Simulation summary

According to DFT-r2SCAN, GaMo4Te4S4 (F-43m, #216) has a unit-cell volume of 1211 Å³ and a number of atoms in the cell of 52. At the DFT-r2SCAN level, Np2TaRh9 (P-3m1, #164) (remark: doubtful) shows a unit-cell volume (12 atoms) of 187.3 Å³ and a volume per atom of 15.61 Å³.